Calculated properties

At the PET-OMat-S (machine-learned potential) level, MoAg [Amm2] shows a volume of the unit cell (16 atoms) of 271.9 Å³ and a volume per atom of 16.99 Å³.
According to HSE, rhombohedral Cu3Se2 [R32] has a volume of the unit cell (hexagonal axes) of 256.9 Å³, a number of formula units Z of 3 and a volume per atom of 17.13 Å³.
According to GGA-PBE, monoclinic In2GaAl3Sb6 [Cm] has a volume of the unit cell of 771.0 Å³, a number of formula units Z of 2 and a volume per atom of 32.13 Å³.
According to r²SCAN+rVV10, trigonal Sn4Sb5Te3 [P-3m1] has a volume of the unit cell of 361.2 Å³ and a number of formula units Z of 1.